Calculated properties

Mg on Ga's site in CaGa2Se4 (Fddd) (site 32h at 0.08 0.3 0.25) was studied in r²SCAN with HSE06 band edges (remark: further charges may be stable), where its acceptor level (0/-1) above Ev equals 0.46 eV and its acceptor level (0/-1) below Ec equals 2.57 eV.
Within PBEsol, MgCd2HgS4 (I-42m) is found to have a directionally averaged hole effective mass (harmonic mean) of 0.399 m_e, a GH of 17.17 GPa, a modulus of elasticity (Hill average) of 47.02 GPa, a single-crystal elastic constant C11 of 71.99 GPa and a single-crystal elastic constant C12 of 53.31 GPa.
Within r2SCAN, HfZrTiAg (P4mm) is found to have an optical absorption per unit volume of a small spherical particle in water between 400 and 700 nm of 16 μm²/μm³ and an optical absorption per unit volume of a small spherical particle in water between 700 and 1350 nm of 3.2 μm²/μm³.
Ni4La2GeP3 (P-4m2) was studied in r2SCAN, where its optical absorption per unit volume of a small spherical particle in water between 400 and 700 nm equals 16 μm²/μm³ and its optical absorption per unit volume of a small spherical particle in water between 700 and 1350 nm equals 8.1 μm²/μm³.